{"formula": "cubic NiSnTe", "sg": "F-43m", "xc": "DFT (PBEsol)", "cell volume [Å³]": 257.3, "number of atoms in the cell": 12, "volume per atom [Å³]": 21.44}
{"formula": "tetragonal germanium disulphide", "sg": "P42/nmc", "xc": "r2SCAN+D3(BJ)", "cell volume (Z = 2) [Å³]": 133.0, "volume per atom [Å³]": 22.17}
{"formula": "rhombohedral CuF6Hf", "sg": "R-3", "xc": "SevenNet-0 (machine-learned potential)", "cell volume (hexagonal axes, 24 atoms) [Å³]": 365.0, "volume per atom [Å³]": 15.21}
{"formula": "tetragonal Be2Pt", "sg": "I4/mmm", "xc": "DFT (r2SCAN)", "cell volume (Z = 2) [Å³]": 68.64}
{"formula": "monoclinic Cd2HgMg2Se5", "sg": "C2", "xc": "DFT (r2SCAN)", "cell volume [Å³]": 557.9, "number of formula units Z": 2}
{"formula": "orthorhombic CdO3Sr2", "sg": "Immm", "xc": "r2SCAN0", "cell volume (12 atoms) [Å³]": 184.9}
{"formula": "rhombohedral GeSe2Sn", "sg": "R-3m", "xc": "DFT (PBE)", "cell volume (hexagonal axes, 12 atoms) [Å³]": 301.3}
{"formula": "hexagonal Al5NiY3", "sg": "P-62m", "xc": "DFT (PBEsol)", "cell volume (9 atoms) [Å³]": 176.3}
{"formula": "GeO2", "sg": "C2/c", "xc": "MACE-MPA-0+D3(BJ) (machine-learned potential)", "cell volume [Å³]": 640.9, "number of atoms in the cell": 48}
{"formula": "NiSc8Al7F48", "sg": "R-3", "xc": "DFT (r2SCAN)", "cell volume (hexagonal axes, Z = 3) [Å³]": 2490}
{"formula": "monoclinic NbS4Sn", "sg": "C2/m", "xc": "vdW-DF", "cell volume [Å³]": 291.8, "number of atoms in the cell": 12}
{"formula": "tetragonal As4Ta3", "sg": "I4/mmm", "xc": "DFT (PBEsol)", "cell volume [Å³]": 232.4, "number of formula units Z": 2}